Crystal, Space group, System, Method, Remark, Result
Ba2CaAl2As4, C2/m, K-on-Ba substitution (K_Ba), r2SCAN+rVV10 with HSE06 band edges, -, acceptor level (0/-1) above Ev 0.04 eV; acceptor level (0/-1) below Ec 0.80 eV
Mg2ZnO3, Cmc21, Mg vacancy (V_Mg), r2SCAN with HSE06 band edges, -, double acceptor level (-1/-2) above Ev 2.72 eV; double acceptor level (-1/-2) below Ec 1.57 eV
argutite (GeO2), -, Al–N defect pair (Al_Ge–N_O), DFT-r2SCAN, Al_Ge–N_O(+3) has rearranged away from the named sites, transition level (+3/-1) above Ev 0.12 eV
Pr2(HPO3)3·H2O, P21/c, "Hf-on-Pr substitution (Hf_Pr), site 4e at 0.09 0.21 0.46", DFT-HSE06, 4f levels left out, transition level (+1/-1) above Ev 5.17 eV; transition level (+1/-1) below Ec 2.25 eV; transition level (-1/-3) above Ev 6.20 eV; transition level (-1/-3) below Ec 1.23 eV
ordered LiTa0.5Nb0.5O3, R3, W-on-Ta substitution (W_Ta), DD-RSH-CAM, -, donor level (+1/0) above Ev 4.61 eV; donor level (+1/0) below Ec 1.70 eV
Mg3TeO6, R3, "Cl-on-O substitution (Cl_O), site 9b at 0.05 0.37 0.28", r2SCAN with HSE06 band edges, -, donor level (+1/0) above Ev 4.02 eV; donor level (+1/0) below Ec 1.01 eV; acceptor level (0/-1) above Ev 4.24 eV; acceptor level (0/-1) below Ec 0.79 eV
C12H6Li2O4, P21/c, "O vacancy, site 4e at 0.1 0.67 0.57", r2SCAN+rVV10 with HSE06 band edges, -, donor level (+1/0) above Ev 1.50 eV; donor level (+1/0) below Ec 1.77 eV
C8H8Cu2N8, P21/c, "O on N's site, site 4e at 0.06 0.2 0.72", r2SCAN+rVV10 with HSE06 band edges, -, donor level (+1/0) above Ev 2.39 eV; donor level (+1/0) below Ec 1.70 eV; acceptor level (0/-1) above Ev 3.90 eV; acceptor level (0/-1) below Ec 0.19 eV